formula	symmetry	system	theory	remark	result	experiment
Ca2Ir3AuGa4	P-4m2	-	r2SCAN meta-GGA	-	Ir 5d PDOS per atom integrated over occupied states 8.3; occupied Ir 5d band centre relative to E_F -2.58 eV; Au 5d PDOS per atom integrated over occupied states 9.5; occupied Au 5d band centre relative to E_F -5.57 eV; Ga 4s PDOS per atom integrated over occupied states 1.3; occupied Ga 4s band centre relative to E_F -7.05 eV	-
monoclinic SnSe₂O₆	#14	+1.2% biaxial strain in the (100) plane	SevenNet-l3i5 (machine-learned potential)	-	lowest zone-center optical phonon frequency (negative if imaginary) 23.00 cm^-1	-
Au(111) coating on SiO₂(100) (rutile type)	-	-	r2SCAN+rVV10	this method failed a lab check: a work of adhesion's change between two substrates	interfacial work of separation 0.370 J m⁻²; W_adh (upper limit 2 × metal surface energy) 0.366 J m⁻²; equilibrium wetting angle θ_eq 134 degrees	Au on SiO2: work of adhesion 0.246 J/m² (1373 K, liquid metal, in high vacuum, sessile drop)
monoclinic AgCu₂F₆ (silver copper fluoride)	#14	-	r2SCAN meta-GGA	-	E_form -1.66 eV per atom	-
tetragonal Y₂ScAs₂ (yttrium scandium arsenide)	#127	-	r2SCAN meta-GGA	-	zz component of the As electric-field-gradient tensor in its principal axis system 1.26 ×10²¹ V/m²; arsenic electric field gradient (EFG) asymmetry parameter 0.90; size of the As NMR quadrupolar coupling C_Q 9.45 MHz; highest As NQR frequency 5.32 MHz	-
film of BaSi on α-Ga₂O₃(0001)	-	-	r2SCAN with HSE06 band edges	this method failed its lab check	electron barrier height -0.04 eV; hole barrier height 4.67 eV	-
rhombohedral LiGa(CO₃)₂	#148	-	r2SCAN meta-GGA	-	O 2p PDOS per atom integrated over occupied states 4.8; occupied O 2p band center relative to the valence band maximum -3.17 eV	-
orthorhombic Cu₂SnSe₂S	#36	electron carriers	r2SCAN+SOC	The undoped crystal's own electrons and holes change the coefficient by 10 μV/K or more up to 10¹⁸ per cm³ at 300 K, up to 10¹⁹ at 600 K and up to 10²⁰ at 900 K, and the second set's often at heavier doping and lower temperature too. Those values hang on the gap, and on giving electrons and holes the same relaxation time. r2SCAN usually makes a gap too narrow. HSE06 gives these bands a gap of 0.43 eV	thermoelectric power at 600 K and a carrier density of 1e+18 cm⁻³ -78 uV/K; thermoelectric power at 600 K and a carrier density of 1e+19 cm⁻³ -102 uV/K; thermoelectric power at 600 K and a carrier density of 1e+20 cm⁻³ -134 uV/K; thermoelectric power at 600 K and a carrier density of 1e+21 cm⁻³ -78 uV/K	-
rhombohedral CoCr₂SnO₆ (cobalt chromium tin oxide)	#146	-	BEEF-vdW	doubtful: it includes the strain energy of another functional's geometry	E_form -1.61 eV per atom	-
MoCoSi	F-43m	-	DFT (PBEsol)	-	magnetic moment per atom 0.18 μB/atom	-
polar orthorhombic ZrO₂	-	Li-for-Zr substitution (Li_Zr)	r2SCAN with HSE06 band edges	further charges may be stable	unpaired-spin count for q = +1 0.00; unpaired-spin count for q = 0 1; unpaired-spin count for q = -1 0.00; unpaired-spin count for q = -3 0.00	-
LiTlMgF6	P42nm	-	r2SCAN meta-GGA	-	mean net atomic charge of Li from Bader analysis 0.93 e; mean net atomic charge of Tl from Bader analysis 1.96 e; mean net atomic charge of Mg from Bader analysis 1.80 e; mean net atomic charge of F from Bader analysis -0.78 e	-